First-principles data

| formula | space group | system | method | result |
|---|---|---|---|---|
| barium strontium chromium fluoride (BaSr₂CrF₈) | P1̄ | neutral barium-on-strontium antisite defect (BaSr), calculated in a cell of 36 atoms | PBEsol+DMFT | largest long-lived d-shell local moment in the paramagnetic state 3.934 Bohr magnetons; highest instantaneous on-site magnetic moment of the d electrons 3.960 Bohr magnetons |
| V-Ir-Zn compound V₂Ir₃Zn | P4/mmm | - | PBEsol+DMFT | largest long-lived d-shell local moment in the paramagnetic state 0.339 Bohr magnetons; highest instantaneous on-site magnetic moment of the d electrons 1.841 Bohr magnetons; quasi-particle mass in units of the bare band mass 1.265 |
| Ti-Ir compound TiIr₂ | Fd3̄m | - | PBEsol+DMFT | largest long-lived d-shell local moment in the paramagnetic state 0.230 Bohr magnetons; highest instantaneous on-site magnetic moment of the d electrons 1.629 Bohr magnetons; quasi-particle mass in units of the bare band mass 1.132 |
| Sc-Mo-Fe compound ScMoFe | Imma | - | PBEsol+DMFT | largest long-lived d-shell local moment in the paramagnetic state 0.566 Bohr magnetons; highest instantaneous on-site magnetic moment of the d electrons 1.896 Bohr magnetons; quasi-particle mass in units of the bare band mass 1.532 |
| Cr-Ir compound Cr₅Ir | P4/mmm | - | PBEsol+DMFT | largest long-lived d-shell local moment in the paramagnetic state 0.985 Bohr magnetons; highest instantaneous on-site magnetic moment of the d electrons 2.304 Bohr magnetons; quasi-particle mass in units of the bare band mass 1.681 |
| Co-Rh-Zn compound Co₄Rh₅Zn | P4/mmm | - | PBEsol+DMFT | largest long-lived d-shell local moment in the paramagnetic state 1.203 Bohr magnetons; highest instantaneous on-site magnetic moment of the d electrons 1.799 Bohr magnetons; quasi-particle mass in units of the bare band mass 2.558 |
| TiSi₃C₄ | Amm2 | - | PBEsol+DMFT | largest long-lived d-shell local moment in the paramagnetic state 0.000 Bohr magnetons; highest instantaneous on-site magnetic moment of the d electrons 1.436 Bohr magnetons |
| Cr-Pt-Cu compound CrPt₆Cu | Fm3̄m | under an applied pressure of 2 GPa | PBEsol+DMFT | largest long-lived d-shell local moment in the paramagnetic state 3.395 Bohr magnetons; highest instantaneous on-site magnetic moment of the d electrons 3.667 Bohr magnetons |
| IrRu3 | Pm-3m | - | PBEsol+DMFT | largest long-lived d-shell local moment in the paramagnetic state 0.116 Bohr magnetons; highest instantaneous on-site magnetic moment of the d electrons 1.587 Bohr magnetons; quasi-particle mass in units of the bare band mass 1.173 |
| Ta-Rh compound TaRh | Cmcm | - | PBEsol+DMFT | largest long-lived d-shell local moment in the paramagnetic state 0.027 Bohr magnetons; highest instantaneous on-site magnetic moment of the d electrons 1.250 Bohr magnetons; quasi-particle mass in units of the bare band mass 1.030 |
| Hf-Ti-Zn compound HfTi₂Zn₃ | P4/mmm | - | PBEsol+DMFT | largest long-lived d-shell local moment in the paramagnetic state 0.185 Bohr magnetons; highest instantaneous on-site magnetic moment of the d electrons 1.739 Bohr magnetons; quasi-particle mass in units of the bare band mass 1.198 |
| scandium titanium nitride (ScTi₂N₃) | P3̄m1 | - | PBEsol+DMFT | largest long-lived d-shell local moment in the paramagnetic state 0.061 Bohr magnetons; highest instantaneous on-site magnetic moment of the d electrons 1.407 Bohr magnetons; quasi-particle mass in units of the bare band mass 1.156 |
| potassium nickel telluride (KNi₂Te₂) | I4/mmm | - | PBEsol+DMFT | largest long-lived d-shell local moment in the paramagnetic state 0.192 Bohr magnetons; highest instantaneous on-site magnetic moment of the d electrons 1.003 Bohr magnetons; quasi-particle mass in units of the bare band mass 1.622 |
| iron chromium sulfide (FeCr₂S₄) | C2/m | (010) slab, 6.2 Å slab | PBEsol+DMFT | largest long-lived d-shell local moment in the paramagnetic state 1.627 Bohr magnetons; highest instantaneous on-site magnetic moment of the d electrons 2.505 Bohr magnetons; quasi-particle mass in units of the bare band mass 2.520 |
| Nb-Pt-Au compound NbPtAu | Cmcm | - | PBEsol+DMFT | largest long-lived d-shell local moment in the paramagnetic state 0.126 Bohr magnetons; highest instantaneous on-site magnetic moment of the d electrons 1.739 Bohr magnetons; quasi-particle mass in units of the bare band mass 1.075 |
| tantalum tungsten titanium carbide (Ta₃WTi₂C₆) | P3̄m1 | +0.5% strain applied along the [112̄0] axis | PBEsol+DMFT | largest long-lived d-shell local moment in the paramagnetic state 0.059 Bohr magnetons; highest instantaneous on-site magnetic moment of the d electrons 1.508 Bohr magnetons; quasi-particle mass in units of the bare band mass 1.030 |